Computed values

Calculations on hexagonal CaMgIn6 (P-6m2) with DFT (r2SCAN) yield a distance between nearest indium atoms of 3.17 Å, a Ca–In nearest-neighbor distance of 3.28 Å and a Mg–In nearest-neighbor distance of 3.28 Å.
Calculations on monoclinic Rb2SiTeSeS (C2/m) with r²SCAN+rVV10 yield an energy above the convex hull of 12 meV atom⁻¹, an energy of cohesion of 3.54 eV/atom, a D_calc of 3.47 g/cm^3 and a ΔEf with SOC of -1.080 eV/atom.